{"compound": "half-Heusler ScNiBi", "system": "bismuth-site tin", "method": "hybrid DFT (HSE06)", "transition level above valence band (0/-1) [eV]": 0.01, "transition level below conduction band (0/-1) [eV]": 0.25}
{"compound": "ScGeTe3", "space_group": "P21/m", "system": "sheet, 2 layers", "method": "r2SCAN+rVV10", "cleavage energy [J/m²]": 0.32}
{"compound": "2H-MoS2", "space_group": "P63/mmc", "system": "Cl on S's site", "method": "hybrid DFT (HSE06)", "remark": "further charges may be stable; The perfect crystal gains by a distortion that a defect or a carrier set off in another calculation, so it is probably unstable at 0 K, and these numbers are for the undistorted form", "emission width at 300 K (hole capture at charge 0) [eV]": 0.29}
{"compound": "CsPbYO3 (cesium lead yttrium oxide)", "space_group": "P21/m", "method": "r2SCAN+rVV10", "electron density of states mass [m_e]": 2.3, "effective density of conduction states at 300 K [per cm³]": 8.8e+19, "distance to the next conduction band [eV]": 0.61, "hole mass [m_e]": 1.9, "hole density of states mass [m_e]": 2.2, "effective density of valence states at 300 K [per cm³]": 8.1e+19}
{"compound": "intermetallic Ba2Rh2Zn", "space_group": "Immm", "method": "WC", "density of states within about 0.2 eV of the Fermi level [states/eV per atom]": 0.392}
{"compound": "ZrPbPtS6 (zirconium lead platinum sulfide)", "space_group": "P3m1", "system": "fixed ZrSnPtS6 cell", "method": "rVV10", "computed smallest direct gap [eV]": 0.845}
{"compound": "intermetallic Mg8In3", "space_group": "C2/m", "method": "DFT (LDA)", "density of states within about 0.4 eV of the Fermi level [states/eV per atom]": 0.407}
{"compound": "Cs3Mg2Cl7", "space_group": "I4/mmm", "method": "r2SCAN+rVV10", "electrons per atom (filled shells, Cs 5p)": 6.0, "band centre from the valence band top (filled shells, Cs 5p) [eV]": -5.77, "electrons per atom (filled shells, Cl 3p)": 5.8, "band centre from the valence band top (filled shells, Cl 3p) [eV]": -1.10}
{"compound": "amorphous Ta63Si24Ti13 oxide", "method": "r2SCAN+rVV10", "remark": "a learned potential made the glass; this method failed its lab check; its conductivities tend to be low", "Allen-Feldman thermal conductivity (600 K) [W/(m K)]": 0.787}
{"compound": "intermetallic SrCu4Al4", "space_group": "I4/m", "method": "DFT (r2SCAN)", "field gradient Vzz (Sr) [×10²¹ V/m²]": 6.32, "field gradient's asymmetry (Sr)": 0.00, "quadrupole coupling size (Sr) [MHz]": 46.6, "highest NQR line (Sr) [MHz]": 7.77, "field gradient Vzz (Cu) [×10²¹ V/m²]": 4.96, "field gradient's asymmetry (Cu)": 0.07}
{"compound": "Cu3 S3 Se1 V1", "space_group": "R3m", "system": "at T = 300 K", "method": "DFT (r2SCAN)", "frequency below which heat is carried (50%) [cm-1]": 43, "frequency below which heat is carried (90%) [cm-1]": 72}
{"compound": "intermetallic ScRhZn", "space_group": "Cmcm", "method": "DFT (r2SCAN)", "mean Bader charge (Sc) [e]": 1.57, "mean Bader charge (Rh) [e]": -1.52, "mean Bader charge (Zn) [e]": -0.05}